First-principles data

| Crystal | Symmetry | Functional | Result |
|---|---|---|---|
| Mo$_2$As$_3$ | P$\bar{6}$m2 | PBEsol | unit cell volume 87.20 Å³; number of formula units Z 1 |
| PtYbSb | F$\bar{4}$3m | HSE06 | unit cell volume 290.0 Å³; number of formula units Z 4 |
| Pd$_4$Ni$_2$As$_3$ | Amm2 | r2SCAN | unit cell volume (Z = 2) 259.6 Å³ |
| LuYO$_3$ | P$\bar{3}$m1 | MACE-MPA-0 (machine-learned potential) | unit cell volume (Z = 2) 132.6 Å³ |
| body-centered cubic niobium metal | - | PET-OMat-S (machine-learned potential) | unit cell volume 36.58 Å³; number of atoms in the cell 2 |
| HgMg$_3$Te$_4$ | P$\bar{4}$3m | SCAN+rVV10 | unit cell volume 267.5 Å³; number of atoms in the cell 8; volume per atom 33.44 Å³ |
| Bi$_5$Sr$_8$I | I$\bar{4}$ | r2SCAN | unit cell volume (Z = 2) 1061 Å³; volume per atom 37.91 Å³ |
| Sc4NiAu3Pb4 | P63mc | r2SCAN | unit cell volume (24 atoms) 524.9 Å³ |
| Cu$_6$Pt$_3$Ni$_5$Co$_2$ | P1 | MACE-MPA-0 (machine-learned potential) | unit cell volume 198.0 Å³; number of formula units Z 1 |
| Ti$_2$GaSiN$_5$ | C2/m | r2SCAN | unit cell volume (108 atoms) 1152 Å³ |
| cubic barium plumbate | - | r2SCAN | unit cell volume 79.41 Å³; number of formula units Z 1; volume per atom 15.88 Å³ |
| LiInBr4 | Cmmm | SevenNet-0+D3(BJ) (machine-learned potential) | unit cell volume (Z = 2) 337.2 Å³ |
| L12 Fe$_3$Ge | - | TPSS | unit cell volume 46.96 Å³; number of atoms in the cell 4; volume per atom 11.74 Å³ |
| CdSnHg2Se4 | Pmmm | PBEsol | unit cell volume (8 atoms) 187.8 Å³ |
| Hg$_2$SSe | Cm | Stillinger-Weber (force field) | unit cell volume 425.2 Å³; number of formula units Z 4; volume per atom 26.58 Å³ |
| antiperovskite TlY$_3$C | Pm$\bar{3}$m | LAK | unit cell volume 122.5 Å³; number of atoms in the cell 5 |
| delta-SnAu | - | PET-MAD-S 1.6 (machine-learned potential) | unit cell volume (Z = 2) 91.84 Å³; volume per atom 22.96 Å³ |
| HgPb$_5$S$_6$ | P$\bar{3}$m1 | HSE06 | unit cell volume (Z = 1) 306.2 Å³ |
| AcMg9Ag2 | I41/amd | r2SCAN | unit cell volume 1107 Å³; number of formula units Z 4 |
| Al$_2$La$_2$S | C2/m | HISS | unit cell volume 255.2 Å³; number of formula units Z 2 |
| CaAl2O4 | Pmmn | r2SCAN | unit cell volume (Z = 4) 301.6 Å³ |
| Ag$_2$YMg | P4/mmm | MACE-MPA-0 (machine-learned potential) | unit cell volume 85.72 Å³; number of atoms in the cell 4; volume per atom 21.43 Å³ |
| SnSiO$_4$ | Cc | PBEsol | unit cell volume 399.3 Å³; number of formula units Z 4 |
| YMo2N3 | P4/mmm | r2SCAN | unit cell volume (Z = 3) 220.0 Å³; volume per atom 12.22 Å³ |